Simulation summary

At the vdW-DF-cx+SOC level, Pt5Pd4Mn4 (space group I4/m) (remark: other calculations of this phase find no net moment) shows a total magnetic moment of 16.89 μB per formula unit. According to HSE, Bi2CaSe4 (space group R-3m) has a total spin moment of 0.00 μB/formula unit. According to r²SCAN, MnRhGe (space group Pnma) has a total magnetic moment of 3.92 μB/formula unit. According to rVV10, tetradymite-type Sb2Te2S (space group R-3m) has a magnetic moment of 0.00 μB per formula unit. According to GGA-PBE, Ti7O12 (space group P-6) has a total magnetic moment of 0.00 μB/formula unit. At the r²SCAN level, Sr5CdIr4O18 (space group C2) shows a net moment of 0.00 μB per formula unit. According to r²SCAN+U, CoSrKF6 (space group C2/m) has a total spin moment per formula unit of 0.00 μB. At the GGA-PBEsol level, LiGe (space group I41/a) shows a net magnetic moment per formula unit of 0.00 μB. According to r²SCAN, Na2AlBS4 (space group I-42m) has a magnetic moment of 0.00 μB per formula unit. According to r²SCAN, Li6Ni7 (space group R-3m) (remark: the magnetic order is undecided) has a net magnetic moment of 0.00 μB/formula unit. At the revPBE level, SnVS3Se (space group P21/m) (remark: another spin order may be lower) shows a magnetic moment of 0.85 μB/formula unit. At the r²SCAN level, PaFe3B (space group Pm-3m) shows a net moment of 1.92 μB/formula unit.